Computed values

We ran LDA on wurtzite GeC (space group No. 186) (-2.25% biaxial strain parallel to (0001)) and found that its strain energy is 20.50 meV per atom and its average in-plane normal stress (+ tensile, − compressive) is -12.85 GPa.